| crystal | space group | functional | result | expt. |
|---|---|---|---|---|
| Sc4NiCu2Ag | R-3m | r2SCAN | elastic shear modulus 38.4 GPa; Young's modulus 102 GPa; lateral contraction ratio ν 0.33; volumetric mass density 5.67 g/cc; bulk modulus −V(∂P/∂V) 98.7 GPa; universal anisotropy index A^U 0.07 | - |
| orthorhombic YIrB4 | Cmmm | r2SCAN | elastic shear modulus 157 GPa; Young's modulus 385 GPa; lateral contraction ratio ν 0.23; volumetric mass density 8.75 g/cc; bulk modulus −V(∂P/∂V) 235 GPa; universal anisotropy index A^U 0.67 | - |
| tetragonal ScMg4Au5 | P4/mmm | r2SCAN | elastic shear modulus 37.3 GPa; Young's modulus 98.8 GPa; lateral contraction ratio ν 0.33; volumetric mass density 10.5 g/cc; bulk modulus −V(∂P/∂V) 94.2 GPa; universal anisotropy index A^U 1.2 | - |
| orthorhombic Y2Cu2In | Cmmm | r2SCAN | elastic shear modulus 27.4 GPa; Young's modulus 73.3 GPa; lateral contraction ratio ν 0.34; volumetric mass density 6.52 g/cc; bulk modulus −V(∂P/∂V) 73.6 GPa; universal anisotropy index A^U 2.1 | - |
| tetragonal Ba2Ga7Sn | P-4m2 | r2SCAN | elastic shear modulus 31.6 GPa; Young's modulus 78.7 GPa; lateral contraction ratio ν 0.25; volumetric mass density 6.21 g/cc; bulk modulus −V(∂P/∂V) 51.5 GPa; universal anisotropy index A^U 1.1 | - |
| ScSi3 | Cmcm | r2SCAN | elastic shear modulus 73 GPa; Young's modulus 175 GPa | - |
| tetragonal Y2FePt3Si4 | P-4m2 | r2SCAN | elastic shear modulus 57.7 GPa; Young's modulus 153 GPa; lateral contraction ratio ν 0.32; volumetric mass density 9.22 g/cc; bulk modulus −V(∂P/∂V) 143 GPa; universal anisotropy index A^U 0.39 | - |
| orthorhombic La3Co2Ge7 | Cmmm | r2SCAN | elastic shear modulus 52.6 GPa; Young's modulus 132 GPa; lateral contraction ratio ν 0.26; volumetric mass density 7.21 g/cc; bulk modulus −V(∂P/∂V) 89.8 GPa; universal anisotropy index A^U 0.12 | - |
| C8H14O12Zn | P-1 | r2SCAN+rVV10 | elastic shear modulus 10.3 GPa; Young's modulus 27.4 GPa; lateral contraction ratio ν 0.34; volumetric mass density 2.05 g/cc; bulk modulus −V(∂P/∂V) 23.8 GPa; universal anisotropy index A^U 3.0 | - |
| monoclinic tin(II) phosphate (Sn3(PO4)2) | P21/c | r2SCAN | elastic shear modulus 12.0 GPa; Young's modulus 28.6 GPa; lateral contraction ratio ν 0.19; volumetric mass density 4.03 g/cc; bulk modulus −V(∂P/∂V) 14.7 GPa; universal anisotropy index A^U 0.46 | Sn3(PO4)2 (amorphous): density 3.823 g/cm³ (290 K) |
| monoclinic AgZnInTe3 | Cm | r2SCAN+rVV10 | elastic shear modulus 16 GPa; Young's modulus 44 GPa | - |
| AgTeO4 | P21/c | r2SCAN | elastic shear modulus 67.9 GPa; Young's modulus 173 GPa; lateral contraction ratio ν 0.27; volumetric mass density 6.97 g/cc; bulk modulus −V(∂P/∂V) 111 GPa; universal anisotropy index A^U 2.0 | - |
| tetragonal BaPb2BrF5 | P4/nmm | r2SCAN | elastic shear modulus 16.2 GPa; Young's modulus 43.0 GPa; lateral contraction ratio ν 0.33; volumetric mass density 6.99 g/cc; bulk modulus −V(∂P/∂V) 41.1 GPa; universal anisotropy index A^U 0.99 | - |
| trigonal Mn2PtO6 | P321 | r2SCAN+U | elastic shear modulus 123 GPa; Young's modulus 312 GPa; lateral contraction ratio ν 0.27; volumetric mass density 7.66 g/cc; bulk modulus −V(∂P/∂V) 222 GPa; universal anisotropy index A^U 0.47 | - |
| cubic ZrNiCuZn | F-43m | r2SCAN | elastic shear modulus 32.0 GPa; Young's modulus 89.5 GPa; lateral contraction ratio ν 0.40; volumetric mass density 8.12 g/cc; bulk modulus −V(∂P/∂V) 147 GPa; universal anisotropy index A^U 0.01 | - |
| monoclinic Ba3Sc2Bi4 | C2/m | r2SCAN+rVV10 | elastic shear modulus 14.5 GPa; Young's modulus 36.9 GPa; lateral contraction ratio ν 0.27; volumetric mass density 6.37 g/cc; bulk modulus −V(∂P/∂V) 26.7 GPa; universal anisotropy index A^U 0.56 | - |